r2SCAN gives CuAuO2 in P63/mmc, no. 194 a reflectance (450 nm) of 35 %, a reflectance (550 nm) of 32 %, a reflectance (633 nm) of 32 % and a reflectance (650 nm) of 33 %. r2SCAN predicts that Cu3Ag in P4/nmm has a formation energy of 0.1 eV per atom. r2SCAN gives Hf2(PO4)2(SO4) in Cc, no. 9 a largest shear thickness coupling k2 of 0.2 %, a largest clamped film e31f of 0.09 C/m² and a largest harvesting figure of 0.13 GPa. r2SCAN + SOC gives Ba2LaAg5Se6 in C2/m, no. 12 a undoped Seebeck coefficient (best conducting, 900 K) of -300 μV/K, a undoped Seebeck coefficient (second, 900 K) of -568 μV/K and a undoped Seebeck coefficient (third, 900 K) of 224 μV/K. r2SCAN+rVV10 gives WTeSe in R3m, no. 160 a density of 9.34 g/cm³ and a cohesive energy of 4.85 eV/atom. HSE03 gives a two-dimensional crystal of ordered PtS0.5Se1.5 (remark: doubtful) an electron affinity of 4.5 eV. PBEsol gives Ba2Zn2PBiO in Cm a formation energy of -1.1 eV per atom. r2SCAN predicts that ZnGa2SeS3 in P1 has a highest phonon frequency of 387 cm-1, a highest longitudinal phonon frequency at gamma of 387 cm-1, a mean phonon frequency of 210 cm-1, a Debye temperature of the mean phonon frequency of 403 K, a widest phonon gap of 29 cm-1 and a zero point energy of 39.1 meV/atom. r2SCAN+rVV10 gives K2TiTeO6 in P-31c, no. 163 a bulk modulus of 82 GPa. r2SCAN predicts that Tl2CaP2O6 in R-3m, no. 166 has a field gradient Vzz (P) of -0.99 ×10²¹ V/m², a field gradient's asymmetry (P) of 0.00, a field gradient Vzz (O) of 7.20 ×10²¹ V/m², a field gradient's asymmetry (O) of 0.16, a quadrupole coupling size (O) of 4.46 MHz and a highest NQR line (O) of 1.33 MHz. r2SCAN gives Hf2N2Se in P63/mmc, no. 194 a rms displacement at 298 K (Hf, c) of 0.059 Å, a rms displacement at 298 K (Hf, perpendicular to c) of 0.057 Å, a rms displacement at 298 K (N, c) of 0.066 Å, a rms displacement at 298 K (N, perpendicular to c) of 0.068 Å, a rms displacement at 298 K (Se, c) of 0.066 Å and a rms displacement at 298 K (Se, perpendicular to c) of 0.067 Å. PBEsol predicts that InGaAlAs3 in C2221, no. 20 has a formation energy of -0.3 eV per atom.